Hf2SnSb3 [P-4m2] / PET-OMAD-S (machine-learned potential) / lowest zone-centre optic mode frequency (negative when imaginary): 67.74 cm-1
YPdP [No. 194] / AM05 / lowest zone-centre optic mode frequency (negative when imaginary): 62.66 cm-1
ScPtLi2 [No. 123], at a pressure of 10 GPa / GGA-PBEsol / lowest zone-centre optic mode frequency (negative when imaginary): 114.0 cm-1
Au5In [P4/mmm] / PET-OMAD-S (machine-learned potential) / lowest zone-centre optic mode frequency (negative when imaginary): 39.20 cm-1